First-principles data

When AlCu<sub>6</sub>Si [Pmm2] is calculated with r2SCAN, the real part ε<sub>1</sub> of the complex permittivity for 633 nm light is -9.2 and the imaginary part of the relative permittivity at 633 nm is 5.2.
We ran r2SCAN on AuAg<sub>8</sub>Pt<sub>2</sub> [C2/m] and found that its real part ε<sub>1</sub> of the complex permittivity for 633 nm light is -11 and its imaginary part of the relative permittivity at 633 nm is 12.
We ran r2SCAN on Ni<sub>2</sub>Ca<sub>2</sub>Ge<sub>2</sub>N [C2/m] and found that its real part ε<sub>1</sub> of the complex permittivity for 633 nm light is 0.02 and its imaginary part of the relative permittivity at 633 nm is 9.8.
We ran r2SCAN on Sc<sub>4</sub>AsTe<sub>2</sub>Se [P2/m] and found that its real part ε<sub>1</sub> of the complex permittivity for 633 nm light is 2.5 and its imaginary part of the relative permittivity at 633 nm is 6.7.